Computed values

compound, symmetry, theory, result
WRuSi, "F-43m, cubic", r2SCAN, volume of the unit cell 193.2 Å³; number of formula units Z 4; volume per atom 16.10 Å³
Ta3MoW4, "P4/mmm, tetragonal", PET-OMAD-S (machine-learned potential), unit cell volume 130.2 Å³; number of formula units Z 1; volume per atom 16.27 Å³
B20 PtAl, P213, AM05, conventional cell volume (Z = 4) 114.8 Å³
Pb2SeTe, P3m1, vdW-DF-C09, cell volume (4 atoms) 155.9 Å³
NiCoSi, Pnma, PET-OMat-S (machine-learned potential), conventional cell volume (12 atoms) 129.2 Å³
LiTlNpS3, "Cmcm, orthorhombic", r2SCAN, unit cell volume 589.0 Å³; number of formula units Z 4
TiNbMoPt, F-43m, HSE06, volume of the conventional unit cell (16 atoms) 253.8 Å³
Zr5TaN6, "C2/m, monoclinic", r2SCAN, cell volume V 282.5 Å³; number of formula units Z 2
LiH, "Fm-3m, cubic", r²SCAN+rVV10, volume of the unit cell (Z = 4) 63.92 Å³; volume per atom 7.990 Å³
Cs2KCuF6, Fm-3m, r²SCAN+rVV10, volume of the conventional unit cell 698.4 Å³; number of formula units Z 4
Y2InAlO6, "R3, rhombohedral", SCAN, cell volume (hexagonal axes) 368.7 Å³; number of atoms in the cell 30; volume per atom 12.29 Å³
C2H2Cl4, "P21/c, monoclinic", LDA, conventional cell volume 244.9 Å³; number of formula units Z 2
Mo3Fe2CuN, "Fd-3m, cubic", r2SCAN, volume of the unit cell (Z = 16) 1387 Å³; volume per atom 12.38 Å³
TiTa2NbO8, "Cmmm, orthorhombic", PET-OMat-S (machine-learned potential), unit cell volume (Z = 2) 284.2 Å³
La2OSe2, "Ibam, orthorhombic", LDA, volume of the conventional unit cell (20 atoms) 464.9 Å³; volume per atom 23.25 Å³
Bi2CoFeO6, R3, MACE-MPA-0 (machine-learned potential), cell volume V (hexagonal axes) 389.5 Å³; number of formula units Z 3